Simulation summary

## La12ScPd11AgSn11 [Amm2]
DFT-r2SCAN results
bulk modulus: 83 GPa

## barium orthoborate [R-3c]
DFT-r2SCAN results
frequency of the strongest IR mode: 1182 cm^-1
integrated intensity of the strongest infrared absorption band: 3655 km/mol
combined IR intensity of all vibrational modes: 8115 km/mol
highest polar LO phonon frequency: 1292 cm^-1

## barium hexafluoroplumbate [R-3], electrons in the conduction band
r²SCAN+SOC results
300 K Seebeck coefficient when doped to 1e+18 carriers per cubic centimeter: -467 μV/K
300 K Seebeck coefficient when doped to 1e+19 carriers per cubic centimeter: -272 μV/K
300 K Seebeck coefficient when doped to 1e+20 carriers per cubic centimeter: -106 μV/K
300 K Seebeck coefficient when doped to 1e+21 carriers per cubic centimeter: -26 μV/K

## a-Sn₀.₅₇Ga₀.₃₄In₀.₀₉Ox
r²SCAN with HSE06's shift results
remark: a learned potential made the glass
n(633 nm): 2.024

## FrNaH₂ [P4/nmm], (100) slab, slab thickness = 9.0 Å
r²SCAN+SOC results
surface formation energy: 0.24 J m⁻²

## chlorotrifluoromethane [Cmc2₁]
HSE06+D3 results
calculated minimum direct energy gap: 8.694 eV

## PdAg₃Zn₆ [P2₁/m]
DFT-r2SCAN results
DOS at the Fermi level: 0.25 per eV per atom

## DyH₂(111) (Fm-3m)/MoTe₂(0001) (P6₃/mmc) interface
r²SCAN+rVV10 with HSE06 band edges results
remark: this method failed a lab check: a barrier's change between two metals on one substrate; 4f levels left out
n-type SBH: 0.26 eV
p-type SBH: 0.94 eV

## Ca₂AsI [R-3m], neutral native I interstitial, 28-atom simulation cell
DFT-r2SCAN results
maximum change in position of a host atom: 0.727 angstrom

## Cu3Au3Nb2Se8 [R3m], temperature: 600, bands: hse06, carriers: holes, doping: 19
AMSET without the carriers' screening of phonons (r²SCAN's bands fitted to HSE06's, with spin-orbit coupling) results
p-type carrier mobility at 600 K computed with AMSET: 44 cm²/Vs
μh (AMSET, 600 K, second-best axis): 47 cm²/Vs
relative contribution of polar optical phonons to hole scattering in the pure crystal at 600 K: 88 %
Fröhlich scattering rate for holes in the pristine material at 600 K: 40.8 per ps
μh (p = 10¹⁹ cm⁻³, 600 K, AMSET): 26 cm²/Vs
hole conductivity σp from AMSET (10¹⁹ holes/cm³, 600 K): 42 S/cm

## In₃AlN₄ [Cm]
DFT-r2SCAN results
direction-averaged coefficient of linear thermal expansion (CLTE) at room temperature: 4.0 ppm/°C
mean CLTE, 300 K to 1000 K: 5.4 ppm/°C
fully quasi-harmonic thermal expansion coefficient at room temperature: 4.0 ppm/°C
thermodynamic Gruneisen parameter (300 K): 0.82
(∂P/∂T)_V at room temperature: 1.8 MPa/K
zero-point lattice expansion ΔV/V: 0.65 % of volume

## Sc6TeO12 [R-3]
DFT-r2SCAN results
average on-site harmonic force constant for scandium: 246 N/m
average on-site harmonic force constant for tellurium: 751 N/m
average on-site harmonic force constant for oxygen: 219 N/m

## C₄H₈B₈N₂ [C2/c]
r²SCAN+rVV10 results
energy above the convex hull: 450 meV/atom
energy of cohesion: 4.95 eV/atom
density: 1.29 g/cm3

## Tc₂O₃F₂ [P-1]
DFT-r2SCAN results
technetium 4d occupation number per atom: 4.8
occupied Tc 4d band centre relative to the VBM: -3.83 eV
oxygen 2p occupation number per atom: 4.8
occupied O 2p band centre relative to the VBM: -4.82 eV
fluorine 2p occupation number per atom: 5.6
occupied F 2p band centre relative to the VBM: -5.79 eV

## AgHg2PdF8 [P2/m]
DFT-HSE06 results
calculated lowest direct bandgap: 1.92 eV

## NiSi2 [Fm-3m], +2% uniaxial strain along [110]
optB88-vdW results
remark: without LO-TO splitting
highest Γ-point phonon frequency: 312 cm^-1